Calculated properties

According to r²SCAN, NaNbSiO5 (Pna21) has a unit cell volume of 901.8 Å³, a number of formula units Z of 8 and a volume per atom of 14.09 Å³. At the r2SCANh level, tetragonal Ca₃SbBrCl₂ (P4/mmm) shows a cell volume of 217.0 Å³, a number of formula units Z of 1 and a volume per atom of 31.01 Å³. According to r2SCAN+SOC, orthorhombic GaCa₂Si₃ (Pmm2) has a conventional cell volume (Z = 1) of 124.7 Å³. According to GGA-PBEsol, cubic RuV₂Ti (F-43m) has a cell volume of 216.3 Å³ and a number of atoms in the cell of 16. According to r2SCAN+rVV10, CsLa2AgS4 (Cmcm) has a unit cell volume of 898.9 Å³, a number of atoms in the cell of 32 and a volume per atom of 28.09 Å³. According to MS1, Rh5Al (P4/mmm) has a volume of the unit cell (Z = 1) of 81.13 Å³. At the r²SCAN level, Na2TiF5 (P21/c) shows a unit cell volume of 415.7 Å³ and a number of atoms in the cell of 32. According to r²SCAN, Ba3SrAu4 (Im-3m) has a volume of the unit cell of 491.8 Å³ and a number of atoms in the cell of 16. At the MACE-MPA-0 (machine-learned potential) level, cubic Cu₃OI (Pm-3m) shows a unit-cell volume (Z = 1) of 78.51 Å³. According to r2SCAN+U, LiV2O5 (Pmn21) has a unit cell volume (Z = 2) of 188.8 Å³. According to GGA-PBEsol, tetragonal Ga₂CuLiSe₄ (I-42m) has a cell volume V of 351.5 Å³ and a number of atoms in the cell of 16. According to GGA-PBE, hexagonal CoY₆Te₂ (P-62m) has a volume of the conventional unit cell (9 atoms) of 239.4 Å³. At the PET-MAD-S 1.6 (machine-learned potential) level, triclinic Ga₃Nb₂ (P-1) shows a unit-cell volume of 82.63 Å³, a number of formula units Z of 1 and a volume per atom of 16.53 Å³. According to DFT-LDA, cubic AuCo₇ (Fm-3m) has a unit cell volume (Z = 4) of 353.8 Å³. According to r²SCAN, monoclinic Zr₃Mg₂O₈ (C2/m) has a volume of the unit cell (26 atoms) of 336.4 Å³. At the GGA-PBEsol level, orthorhombic Ti₂ZrHfGe₂ (Fmm2) shows a unit-cell volume of 416.8 Å³ and a number of formula units Z of 4. At the r2SCAN+rVV10 level, YInO3 (P63/mmc) shows a unit cell volume (10 atoms) of 140.3 Å³. At the r²SCAN level, orthorhombic Ru₅Ta₃ (Pbam) shows a unit cell volume (16 atoms) of 243.5 Å³ and a volume per atom of 15.22 Å³. At the r²SCAN level, La3Ni6Rh2Pt (R-3m) shows a unit cell volume (hexagonal axes) of 586.8 Å³ and a number of atoms in the cell of 36. According to r²SCAN, triclinic IrBa₅O₈ (P-1) has a cell volume of 261.0 Å³ and a number of formula units Z of 1. At the EAM (force field) level, WPd7 (I4/mmm) shows a unit cell volume of 243.6 Å³ and a number of formula units Z of 2. At the r2SCAN+rVV10 level, rhombohedral Be₂Cs₂O₃ (R-3m) shows a cell volume (hexagonal axes, 21 atoms) of 386.4 Å³ and a volume per atom of 18.40 Å³. At the SevenNet-l3i5 (machine-learned potential) level, trigonal GaBAsSb (P3m1) shows a unit cell volume (Z = 1) of 79.04 Å³. At the EAM (force field) level, tetragonal PtTa₂ (I4/mmm) (remark: doubtful: it relaxed to a cell whose proportions differ from the given one's by over 8%) shows a conventional cell volume of 100.9 Å³ and a number of formula units Z of 2. At the r2SCAN+U level, Mg2MnVO4 (I-4m2) shows a volume of the unit cell of 159.2 Å³, a number of atoms in the cell of 16 and a volume per atom of 9.950 Å³. At the r²SCAN level, cubic TiCo₂Sb (Fm-3m) shows a unit cell volume (Z = 4) of 223.4 Å³. According to r²SCAN, tetragonal NbAs (I4₁md) has a cell volume V (Z = 4) of 140.7 Å³. According to AM05+U, MgMnS2 (P-4m2) has a unit cell volume (Z = 1) of 90.51 Å³ and a volume per atom of 22.63 Å³. According to r²SCAN, rhombohedral Ca₄N₂IBr (R-3m) has a volume of the conventional unit cell (hexagonal axes, 24 atoms) of 517.2 Å³. According to r²SCAN, hexagonal Cu₃CaSi₂ (P6₃/mmc) has a unit cell volume (12 atoms) of 188.9 Å³. At the r2SCAN+rVV10 level, monoclinic Bi₂In₅Te (Cm) shows a cell volume of 465.6 Å³ and a number of atoms in the cell of 16. According to DFT-LDA, trigonal Al₂InN₂Sb (P3m1) has a unit-cell volume (6 atoms) of 101.1 Å³.